Task: estimate the r2SCAN meta-GGA result for AgZnAl2 [P4mm].
Answer: interband part of Im ε(ω) at a photon energy of 0.5 eV 138, interband part of Im ε(ω) at a photon energy of 0.75 eV 57, interband part of Im ε(ω) at a photon energy of 1 eV 24, interband part of Im ε(ω) at a photon energy of 1.25 eV 15, interband part of Im ε(ω) at a photon energy of 1.5 eV 20 and interband part of Im ε(ω) at a photon energy of 2 eV 28

Task: estimate the r²SCAN+rVV10 result for Bi3 O1 Te3 [P63/m].
Answer: interband part of Im ε(ω) at a photon energy of 0.5 eV 22, interband part of Im ε(ω) at a photon energy of 0.75 eV 6.0, interband part of Im ε(ω) at a photon energy of 1 eV 2.0, interband part of Im ε(ω) at a photon energy of 1.25 eV 0.81, interband part of Im ε(ω) at a photon energy of 1.5 eV 0.63 and interband part of Im ε(ω) at a photon energy of 2 eV 10